DFT results

- CoTi2 (space group I4/mcm): LDA cell volume 166.2 Å³, number of atoms in the cell 12, volume per atom 13.85 Å³
- Pt5Ga2 (space group C2/m): PBE volume of the conventional unit cell (Z = 4) 430.6 Å³